CuCaSrO2I2 [P4nc] by r²SCAN+U+rVV10 => interlayer sliding barrier 0.32 meV/Å^2, sliding energy barrier (higher value if there are two interlayer gaps) 0.32 meV/Å^2